PBEsol+SOC gives UHg2 [P6/mmm] (remark: doubtful: differences from other cells or methods may come from unequal k-meshes, smearings or other settings; other calculations of this phase find no net moment) a total spin moment of 2.96 μB/formula unit.